r2SCAN predicts that LiVCoGa [F4̄3m] has a cell volume per atom of 11.6 A^3/atom.
r2SCAN predicts that α-Zr₂N₂S has a highest polar LO phonon frequency of 690 cm^-1.
r2SCAN gives SrCo₁₂B₆ [R3̄m] a saturation magnetization of 0.63 T and a spin polarization P at the Fermi energy of -13 %.
r2SCAN+rVV10 predicts that C3H6MnN4O4 [Pca21] has a CB effective mass mn* within the layers of 7.5 m_0, a me* (DOS) of 4.2 m_0, a conduction band effective density of states Nc at 300 K of 2.1e+20 per cm³, an energy difference from the first conduction band to the next with the same spin of 0.00 eV, a valence band DOS mass of 25 m_0 and an effective density of states in the valence band at 300 K of 3e+21 per cm³.
HSE06 gives La₂Au₂As₃ [C2/m] a calculated energy band gap of 0.00 eV.
r2SCAN gives Sr₂Pd₄CuGe₃ [P4̄m2] a partial DOS of Sr 4d states at EF per eV and Sr atom of 0.41, a partial DOS of Pd 4d states at EF per eV and Pd atom of 0.29, a partial DOS of Cu 3d states at EF per eV and Cu atom of 0.13, a partial DOS of Ge 4s states at EF per eV and Ge atom of 0.045 and a partial DOS of Ge 4p states at EF per eV and Ge atom of 0.65.
r2SCAN+rVV10 predicts that CaYNi₂ [R3m] has an ε2^inter(0.5 eV) of 55, an ε2^inter(0.75 eV) of 35, an ε2^inter(1 eV) of 29, an ε2^inter(1.25 eV) of 24, an ε2^inter(1.5 eV) of 20 and an ε2^inter(2 eV) of 12.
r2SCAN+D3(BJ)-ATM gives FrCs3Br4 [Cmmm] (-0.75% biaxial strain in the (010) plane) a strain energy per atom of 0.612 meV/atom and an avg. in-plane stress (+ = tension) of -0.274 GPa.